Simulation summary

Within PBEsol, Ir4LuLaB4N2 (space group Cmmm) (remark: doubtful: the cell and its end members may not have kept one structure) is found to have an energy of mixing from LaIr2B2N and LuIr2B2N in the I4/mmm structure of 5.388 meV/atom.